Simulation summary

trigonal Ho2CN2O2 (P-3m1, #164)
functional: GGA-PBEsol
volume of the unit cell: 94.81 Å³
number of atoms in the cell: 7

hexagonal CoMnP (P-62m, #189)
functional: GGA-PBE
volume of the unit cell (9 atoms): 101.6 Å³
volume per atom: 11.29 Å³

cubic CuS (F-43m, #216)
functional: GGA-PBE
volume of the unit cell (Z = 4): 141.8 Å³

Pb2SeTe (R-3m)
functional: GGA-PBE
volume of the unit cell (hexagonal axes): 389.3 Å³
number of atoms in the cell: 12
volume per atom: 32.44 Å³